First-principles data

| crystal | space group | functional | result |
|---|---|---|---|
| orthorhombic Br1 Cl1 I2 Mg1 Na2 | Immm, orthorhombic | GGA-PBEsol | cell volume 419.8 Å³; number of formula units Z 2; volume per atom 29.99 Å³ |
| monoclinic Ge1 O4 Si1 | Cc, monoclinic | GGA-PBE | volume of the unit cell 385.7 Å³; number of formula units Z 4 |
| hexagonal N2 Ru1 V1 | P6̄m2, hexagonal | MACE-MPA-0 (machine-learned potential) | unit cell volume (4 atoms) 36.79 Å³; volume per atom 9.198 Å³ |
| trigonal As1 Ga2 P1 | P3m1, trigonal | r²SCAN+D3(BJ) | unit cell volume 85.61 Å³; number of atoms in the cell 4 |
| tetragonal Al1 C3 W8 | P422, tetragonal | GGA-PBEsol | conventional cell volume 150.7 Å³; number of formula units Z 1 |
| cubic Al3 Ni1 | Pm3̄m, cubic | GGA-PBE | volume of the conventional unit cell 56.83 Å³; number of formula units Z 1 |
| MgCd3Hg2Se2Te4 | P1 | PET-OMat-S (machine-learned potential) | conventional cell volume (12 atoms) 406.1 Å³; volume per atom 33.84 Å³ |
| rhombohedral Au1 In1 S1 Te1 | R3m, rhombohedral | optB88-vdW | unit cell volume (hexagonal axes, Z = 3) 365.3 Å³; volume per atom 30.44 Å³ |